crystal  system  functional  mean specific surface energy [J/m^2]  directionally averaged mean tensile surface stress f [N/m]
cubic Ca3N2  (211) facet, terminated by Ca2N2 over CaN and, on the other side, terminated by CaN over 3 Ca  DFT-r2SCAN  1.11  0.1